Rb$_2$P$_3$(111)/La$_2$O$_2$Se(01$\bar{1}$1) / r2SCAN+rVV10 / ideal work of separation: 0.436 J/m2 / minimum distance across the interface d$_{min}$: 2.71 Å / interface dipole: -0.853 eV
CaGa$_4$O$_7$(110)/Ge$_2$As$_2$Te$_5$(0001) / r2SCAN+rVV10 / ideal work of separation: 0.540 J/m2 / minimum distance across the interface d$_{min}$: 2.57 Å / interface dipole: 0.603 eV
Na(110)/ZnSe(110) / r2SCAN+rVV10 (remark: this method failed a lab check: work of separation) / ideal work of separation: 0.63 J/m2
Pna21 LiB3O5(100) on R-3c Ba3W2O9(01-12) / r2SCAN+rVV10 / ideal work of separation: 0.636 J/m2 / minimum distance across the interface d$_{min}$: 1.52 Å / interface dipole: 1.25 eV
cubic GaN(110)/CaCN$_2$(01$\bar{1}$2) / r2SCAN+rVV10 / ideal work of separation: 0.972 J/m2 / minimum distance across the interface d$_{min}$: 2.06 Å / interface dipole: 1.53 eV
Pnma Sb2S3(100) on Pm-3m RbAu(100) / r2SCAN+rVV10 / ideal work of separation: 0.69 J/m2 / minimum distance across the interface d$_{min}$: 2.75 Å
Fm-3m YH2(111) on Pmn21 Cu2CdSiS4(010) / r2SCAN+rVV10 (remark: this method failed a lab check: work of separation) / ideal work of separation: 1.03 J/m2
Ga$_2$AsP(100) [zincblende (110)]/orthorhombic SrZrO$_3$(010) / r2SCAN+rVV10 / ideal work of separation: 1.00 J/m2 / minimum distance across the interface d$_{min}$: 1.97 Å / interface dipole: 2.13 eV
Ba$_3$Nb$_2$O$_8$(0001)/CaCO$_3$(0001) / r2SCAN+rVV10 / ideal work of separation: 1.28 J/m2 / minimum distance across the interface d$_{min}$: 2.21 Å / interface dipole: -1.20 eV
cubic C(100)/ZnO(10$\bar{1}$0), fit 3 / r2SCAN+rVV10 / ideal work of separation: 2.69 J/m2 / minimum distance across the interface d$_{min}$: 1.44 Å / interface dipole: 1.29 eV
P63/mmc InGaO3(10-10) on P63/mmc MoSe2(0001), fit 2 / r2SCAN+rVV10 / ideal work of separation: 0.436 J/m2 / minimum distance across the interface d$_{min}$: 2.89 Å / interface dipole: 0.657 eV
I4/mmm Nd2O2Te(103) on P21/m HfS3(001) / r2SCAN+rVV10 / ideal work of separation: 0.397 J/m2 / minimum distance across the interface d$_{min}$: 2.93 Å / interface dipole: -0.286 eV
Si(110)/La$_2$Hf$_2$O$_7$(110) / r2SCAN+rVV10 / ideal work of separation: 1.34 J/m2 / minimum distance across the interface d$_{min}$: 1.72 Å / interface dipole: 2.06 eV
Er(10$\bar{1}$0)/Au(111), fit 2 / r2SCAN+rVV10 / ideal work of separation: 3.69 J/m2 / minimum distance across the interface d$_{min}$: 2.76 Å / contact potential difference: -1.68 eV
RbI(110)/Y$_2$O$_3$(110) / r2SCAN+rVV10 / ideal work of separation: 0.471 J/m2 / minimum distance across the interface d$_{min}$: 2.67 Å / interface dipole: 0.237 eV
TiN(001)/ZrSiO$_4$(100) (zircon type) interface / r2SCAN+rVV10 (remark: this method failed a lab check: a work of adhesion's change between two substrates) / ideal work of separation: 0.760 J/m2 / metal–substrate work of adhesion W$_a$ (not exceeding 2σ_metal): 0.760 J/m2 / contact angle: 125 deg
CdP$_2$(100)/CaWO$_4$(001) / r2SCAN+rVV10 / ideal work of separation: 0.597 J/m2 / minimum distance across the interface d$_{min}$: 2.49 Å / interface dipole: 0.199 eV
CdSnAs$_2$(110)/Ba$_2$SnO$_4$(001), fit 2 / r2SCAN+rVV10 / ideal work of separation: 0.517 J/m2 / minimum distance across the interface d$_{min}$: 1.97 Å / interface dipole: 2.22 eV
WC(10$\bar{1}$1)/TaSb$_2$(001), fit 4 / r2SCAN+rVV10 / ideal work of separation: 3.82 J/m2 / minimum distance across the interface d$_{min}$: 2.29 Å / contact potential difference: 0.437 eV
Ba$_4$Sb$_2$O(001)/AlAs(110) / r2SCAN+rVV10 / ideal work of separation: 0.475 J/m2 / minimum distance across the interface d$_{min}$: 2.83 Å / interface dipole: -1.11 eV
I41/a CaZnF4(001) on P-3m1 BaMg2As2(0001) / r2SCAN+rVV10 / ideal work of separation: 0.921 J/m2 / minimum distance across the interface d$_{min}$: 1.93 Å / interface dipole: 1.01 eV
P4/mmm K2PtCl4(001) on Pbca HfO2(001) / r2SCAN+rVV10 / ideal work of separation: 0.226 J/m2 / minimum distance across the interface d$_{min}$: 2.70 Å / interface dipole: -0.495 eV
Tb(10$\bar{1}$0)/TiS$_3$(001) / r2SCAN+rVV10 (remark: this method failed a lab check: work of separation) / ideal work of separation: 3.55 J/m2
Ag(111)/CoSi(001) (FeSi type) interface / r2SCAN+rVV10 / ideal work of separation: 2.21 J/m2 / metal–substrate work of adhesion W$_a$ (not exceeding 2σ_metal): 2.21 J/m2 / contact angle: 38 deg / film–substrate separation: 2.12 Å